Calculated properties

Crystal, Symmetry, System, Method, Remark, Result
RhMnHf2, P4/mmm, uniaxial [110] strain of +1.6%, PBEsol, -, lowest optical phonon at the zone centre (negative if imaginary) 78.62 cm⁻¹
Ga6InSb7, R3m, -, PET-OMAD-S (machine-learned potential), -, lowest optical phonon at the zone centre (negative if imaginary) 22.90 cm⁻¹; mean lattice thermal conductivity at 300 K 11.47 W/(m K); lattice thermal conductivity across the c axis at 300 K 12.54 W/(m K); lattice thermal conductivity along the c axis at 300 K 9.328 W/(m K); mean lattice thermal conductivity at 300 K with a single isotope of each element 11.62 W/(m K)
Al4PAs2Sb, P-42m, -, PET-OMat-S (machine-learned potential), -, lowest optical phonon at the zone centre (negative if imaginary) 79.85 cm⁻¹; mean lattice thermal conductivity at 300 K 32.48 W/(m K); lattice thermal conductivity across the c axis at 300 K 32.01 W/(m K); lattice thermal conductivity along the c axis at 300 K 33.41 W/(m K); mean lattice thermal conductivity at 300 K with a single isotope of each element 33.10 W/(m K)
In4Te2SeS, R3m, -, r²SCAN+D3(BJ), -, lowest optical phonon at the zone centre (negative if imaginary) 18.64 cm⁻¹
spinel ZnGa2O4, Fd-3m, +3% uniaxial strain along [110], HSE06, -, lowest optical phonon at the zone centre (negative if imaginary) 126.9 cm⁻¹
MnMg4Se2Te3, Imm2, using the Cd4MnSe2Te3 cell parameters, PBEsol, -, lowest optical phonon at the zone centre (negative if imaginary) 37.14 cm⁻¹
MoNa2OCl5, I4mm, -, PET-OMat-S (machine-learned potential), -, lowest optical phonon at the zone centre (negative if imaginary) -54.11 cm⁻¹
Sc2SbTe, P4/mmm, -, r²SCAN, -, lowest optical phonon at the zone centre (negative if imaginary) 62.31 cm⁻¹; resistivity from phonons at 300 K (in the basal plane) 28.19 μΩ cm; resistivity from phonons at 300 K (along c) 24.14 μΩ cm; electron-phonon coupling constant λ 0.309; electrons' mean free path at 300 K 6.811 nm
TaSc2LiO6, R3, "+2.25% (0001) biaxial strain, out-of-plane dimension fixed", HSE06, -, lowest optical phonon at the zone centre (negative if imaginary) 146.3 cm⁻¹
Zn3Ni2Zr, P6/mmm, -, PBEsol, doubtful: two programs disagree under PBEsol, lowest optical phonon at the zone centre (negative if imaginary) 35.71 cm⁻¹
NbRuIrCo, Pmmm, -, optB88-vdW, -, lowest optical phonon at the zone centre (negative if imaginary) 129.8 cm⁻¹
InGaAl2N3Sb, Pm, on the lattice of InGaAl2N3As, r²SCAN, -, lowest optical phonon at the zone centre (negative if imaginary) 10.14 cm⁻¹
Nb2TaS6H3, Cm, using the TaNb2Se6H3 cell parameters, SevenNet-0+D3(BJ) (machine-learned potential), -, lowest optical phonon at the zone centre (negative if imaginary) 66.35 cm⁻¹
TiHfN2S, I4mm, "+1% (001) biaxial strain, out-of-plane dimension fixed", PET-OMAD-S (machine-learned potential), -, lowest optical phonon at the zone centre (negative if imaginary) 69.53 cm⁻¹
AgAuNi2, Fm-3m, using the Ni2AuSn cell parameters, r²SCAN, -, lowest optical phonon at the zone centre (negative if imaginary) 118.9 cm⁻¹
Al7AgCa2, P-4m2, -, PET-MAD-S 1.6 (machine-learned potential), -, lowest optical phonon at the zone centre (negative if imaginary) 69.16 cm⁻¹
GaTlSSe, P63mc, -, PET-MAD-S 1.6+D3(BJ) (machine-learned potential), -, lowest optical phonon at the zone centre (negative if imaginary) 18.06 cm⁻¹
tantalum hemicarbide (Ta2C), P-31m, -, r²SCAN, -, lowest optical phonon at the zone centre (negative if imaginary) 115.2 cm⁻¹
open-framework silicon (Si24), Cmcm, -, SevenNet-l3i5 (machine-learned potential), -, lowest optical phonon at the zone centre (negative if imaginary) 57.65 cm⁻¹
TaZnN2, I41/amd, -, HSE06, -, lowest optical phonon at the zone centre (negative if imaginary) 97.51 cm⁻¹
CuIn3P2S2, P-4m2, -, PET-OMat-S (machine-learned potential), -, lowest optical phonon at the zone centre (negative if imaginary) 54.24 cm⁻¹; mean lattice thermal conductivity at 300 K 8.207 W/(m K); lattice thermal conductivity across the c axis at 300 K 8.823 W/(m K); lattice thermal conductivity along the c axis at 300 K 6.974 W/(m K); mean lattice thermal conductivity at 300 K with a single isotope of each element 8.235 W/(m K)
GaCl2Br, C2/m, under 1.5 GPa pressure, HSE06+D3, -, lowest optical phonon at the zone centre (negative if imaginary) 25.11 cm⁻¹
AgCu, Pmmn, -, PBEsol, -, lowest optical phonon at the zone centre (negative if imaginary) 74.20 cm⁻¹; electron-phonon coupling constant λ 0.198; electrons' mean free path at 300 K 28.31 nm
ZrSnC2, P3m1, -, PBEsol, -, lowest optical phonon at the zone centre (negative if imaginary) 107.8 cm⁻¹; mean electronic relative permittivity 12.33; long-wavelength refractive index (mean over directions) 3.511
RhMn, Pm-3m, under biaxial strain of +1.6% in the (110) plane, r²SCAN, -, lowest optical phonon at the zone centre (negative if imaginary) 213.2 cm⁻¹
Ta3Ti2, R-3m, -, PBEsol, -, lowest optical phonon at the zone centre (negative if imaginary) 79.39 cm⁻¹
BAl3P3As, Pm, -, PBEsol, -, lowest optical phonon at the zone centre (negative if imaginary) 72.13 cm⁻¹
Sc2ZrPdPt2, C2/c, -1% biaxial strain in the (001) plane, SevenNet-0 (machine-learned potential), -, lowest optical phonon at the zone centre (negative if imaginary) -45.77 cm⁻¹
ZnCaGe, F-43m, -, HSE12, -, lowest optical phonon at the zone centre (negative if imaginary) 172.3 cm⁻¹
inverse Heusler CoTi2Si, -, using the Ti2CoGa cell parameters, SevenNet-l3i5 (machine-learned potential), -, lowest optical phonon at the zone centre (negative if imaginary) 64.80 cm⁻¹
Zn4Cu6VTa, I4/mmm, applied [110]–[001] shear of +2.4%, PET-OMAD-S (machine-learned potential), -, lowest optical phonon at the zone centre (negative if imaginary) 85.30 cm⁻¹
TiSi4C5, I-4m2, -, r²SCAN, -, lowest optical phonon at the zone centre (negative if imaginary) 161.0 cm⁻¹; mean lattice thermal conductivity at 300 K 126.6 W/(m K); lattice thermal conductivity across the c axis at 300 K 160.6 W/(m K); mean lattice thermal conductivity at 300 K with a single isotope of each element 142.3 W/(m K)